Simulation summary

Crystal; Space group; Method; Real part ε_1 of the complex permittivity for 633 nm light; Imaginary part of the dielectric function at 633 nm
BaZnIn₂Sn; Imm2; r2SCAN meta-GGA; -1.6; 23
Nb₄AuZnC₂; P6̄m2; r2SCAN meta-GGA; 4.2; 21
CaNi₂AsP; I4mm; r2SCAN meta-GGA; 3.4; 10
Ag₂Au₃Ga₂; C2/m; r2SCAN meta-GGA; -20; 21
HfZrBiAs; P6̄m2; r2SCAN meta-GGA; 6.9; 16
Mg8RhGe2; C2/m; r2SCAN meta-GGA; 3.9; 30
MgZr2TaN4; P2/m; r2SCAN meta-GGA; -9.0; 5.2
BaPd₂GaSb; P4/nmm; r2SCAN meta-GGA; -6.8; 9.2
LaPd5Al2; Immm; r2SCAN meta-GGA; -1.7; 21
PtTi₆N₄; Cmcm; r2SCAN meta-GGA; -4.4; 17
Ba₂Pd₆AuSb; C2/m; r2SCAN meta-GGA; 1.6; 19
Ti3AuC; P21/m; r2SCAN meta-GGA; 3.2; 19